Simulation summary

MACE-MPA-0 (machine-learned potential) run on In2Ga3N2As3 (Imm2, no. 44) finished: cell volume = 403.0 Å³, number of formula units Z = 2, volume per atom = 20.15 Å³